Simulation summary

| formula | symmetry | system | method | remark | relaxation volume of one N interstitial [Å³] |
|---|---|---|---|---|---|
| Sc2MgO | No. 166 | N in an interstitial position (N_i) | DFT-r2SCAN | with one O atom pushed out of its site | 8.6 |